| Compound | Symmetry | Method | Result |
|---|---|---|---|
| TiIrAgCu | No. 216 | PBEsol | volume of the unit cell 229.1 Å³; number of atoms in the cell 16; volume per atom 14.32 Å³ |
| YAlCl6 | C2 | HSE06+D3 | conventional cell volume (Z = 2) 433.2 Å³; volume per atom 27.08 Å³ |
| Sc5AsSe5 | C2/m | r²SCAN+rVV10 | cell volume V 476.5 Å³; number of atoms in the cell 22 |
| Mg₂HfBiO₆ | R3 | SevenNet-0 (machine-learned potential) | unit cell volume (hexagonal axes) 371.6 Å³; number of formula units Z 3 |
| Nb$_{4}$VGe$_{3}$ | No. 140 | PBEsol | conventional cell volume (32 atoms) 501.6 Å³ |
| perovskite cesium cadmium fluoride | - | optB88-vdW | cell volume 92.88 Å³; number of formula units Z 1 |
| WReO$_{6}$ | No. 123 | PBE | unit cell volume (Z = 1) 109.8 Å³; volume per atom 13.72 Å³ |
| Si3Ge3N8 | C2 | PBEsol | unit cell volume 291.8 Å³; number of atoms in the cell 28; volume per atom 10.42 Å³ |
| Ta$_{4}$CuAg$_{2}$ | No. 65 | r²SCAN+rVV10 | volume of the unit cell 231.6 Å³; number of formula units Z 2 |
| Au$_{3}$Al$_{2}$ | No. 62 | r2SCAN | unit cell volume 348.4 Å³; number of formula units Z 4 |
| Y5B2 | P21/c | r2SCAN | conventional cell volume 1401 Å³; number of atoms in the cell 56 |
| barium platinate | No. 194 | PET-OMat-S (machine-learned potential) | conventional cell volume 160.0 Å³; number of atoms in the cell 10 |
| LiEuTi$_{2}$O$_{6}$ | No. 146 | r2SCAN | conventional cell volume (hexagonal axes, Z = 3) 364.2 Å³ |
| RbCeZn$_{2}$Br$_{8}$ | No. 148 | r²SCAN+U | unit cell volume (hexagonal axes, 36 atoms) 1219 Å³ |
| Ta$_{2}$MoN$_{5}$ | No. 150 | r2SCAN | volume of the conventional unit cell (Z = 3) 279.4 Å³; volume per atom 11.64 Å³ |
| GeZrO$_{4}$ | No. 65 | WC | unit cell volume (Z = 2) 134.9 Å³; volume per atom 11.24 Å³ |